First-principles data

Q: What does r²SCAN+U give for orthorhombic VLuO₃ (Fddd, No. 70)?
A: The volume of the conventional unit cell (Z = 16) is 1004 Å³ and the volume per atom is 12.55 Å³.

Q: What does r²SCAN+rVV10 give for KLiRuBr6 (P312)?
A: The cell volume V is 272.7 Å³, the number of formula units Z is 1 and the volume per atom is 30.30 Å³.

Task: estimate the HSE06 result for tetragonal InBa₅ (P4/mmm, No. 123).
Answer: volume of the unit cell (6 atoms) 349.7 Å³ and volume per atom 58.28 Å³

Q: What does r²SCAN+rVV10 give for orthorhombic TiTeF₈ (Pbca, No. 61)?
A: The unit cell volume (Z = 8) is 1131 Å³ and the volume per atom is 14.14 Å³.

Q: What does r²SCAN+D3(BJ) give for trigonal ZrSeS (P3̄m1, No. 164)?
A: The cell volume is 288.9 Å³, the number of formula units Z is 4 and the volume per atom is 24.07 Å³.

Q: What does HSE06 give for RuW2AlN4 (P3m1)?
A: The unit cell volume (8 atoms) is 89.87 Å³.

Task: estimate the r²SCAN+rVV10 result for monoclinic PrNO₅H₂ (P2₁, No. 4).
Answer: cell volume V 187.4 Å³, number of formula units Z 2 and volume per atom 10.41 Å³

Task: estimate the r2SCAN result for hexagonal MoNbLiB₆ (P6̄m2, No. 187).
Answer: cell volume (Z = 1) 78.03 Å³

Q: What does r²SCAN+D4 give for monoclinic S₃O₄Cl₆ (C2, No. 5)?
A: The unit-cell volume is 693.4 Å³ and the number of atoms in the cell is 26.

Q: What does r²SCANh give for Cd2Sn2As3P (C2)?
A: The unit cell volume is 438.1 Å³ and the number of formula units Z is 2.

Q: What does PBEsol+SOC give for tetragonal GaGe (I4̄m2, No. 119)?
A: The volume of the unit cell (4 atoms) is 72.56 Å³.

Q: What does PET-MAD-S 1.6 (machine-learned potential) give for rhombohedral TaTi₄C₂N₃ (R3m, No. 160)?
A: The conventional cell volume (hexagonal axes) is 300.7 Å³ and the number of atoms in the cell is 30.

Task: estimate the PBE result for orthorhombic CoErSb₂ (Cmcm, No. 63).
Answer: volume of the unit cell 696.6 Å³, number of formula units Z 8 and volume per atom 21.77 Å³

Task: estimate the MACE-MPA-0+D3(BJ) (machine-learned potential) result for tetragonal SnZr₂HfO₈ (I4̄, No. 82).
Answer: volume of the unit cell (Z = 2) 276.1 Å³

Q: What does PBEsol give for rhombohedral Ga₂YLaO₆ (R32, No. 155)?
A: The unit-cell volume (hexagonal axes, 30 atoms) is 340.2 Å³ and the volume per atom is 11.34 Å³.

Q: What does r2SCAN give for orthorhombic Ga₃Fe₁₃ (Amm2, No. 38)?
A: The conventional cell volume is 387.5 Å³, the number of atoms in the cell is 32 and the volume per atom is 12.11 Å³.

Task: estimate the HSE06 result for monoclinic lanthanum yttrium oxide (P2₁/m, No. 11).
Answer: unit cell volume 186.3 Å³ and number of formula units Z 2

Q: What does PET-OMat-S (machine-learned potential) give for ThCr2Si2-type Ni₂BaAs₂?
A: The volume of the conventional unit cell is 203.2 Å³ and the number of atoms in the cell is 10.

Task: estimate the r²SCAN+U result for triclinic Co₇CuCa₂Sr₆O₂₄ (P1, No. 1).
Answer: unit cell volume (40 atoms) 445.2 Å³

Task: estimate the r2SCAN result for monoclinic Ni₂Mg₃Cu₂O₈ (C2/m, No. 12).
Answer: cell volume V 287.7 Å³ and number of formula units Z 2

Task: estimate the r2SCAN result for K2FeVS4 (P4222).
Answer: unit cell volume (Z = 2) 389.9 Å³

Task: estimate the r2SCAN result for Ga4Ti7O16 (P63/mmc).
Answer: unit-cell volume 674.5 Å³ and number of atoms in the cell 54

Q: What does optB88-vdW give for tetragonal RuCaSi₂ (P4/mmm, No. 123)?
A: The unit cell volume is 66.46 Å³ and the number of formula units Z is 1.

Q: What does r2SCAN give for tetragonal AlTlCu₂S₄ (I4̄, No. 82)?
A: The unit cell volume (16 atoms) is 323.7 Å³.